DFT results

| Compound | Space group | Method | Spin magnetization μ₀M [T] |
|---|---|---|---|
| cubic IrFe₄Ti | F-43m | r²SCAN + SOC | 1.51 |
| tetragonal NiFe₃ | I4/mmm | r²SCAN + SOC | 2.27 |